Simulation summary

MgZn3S4 (P-43m), interstitial Zn, in the growth that favours it most by r2SCAN with HSE06 band edges (remark: further charges may be stable) → formation energy with Fermi level in mid gap 1.73 eV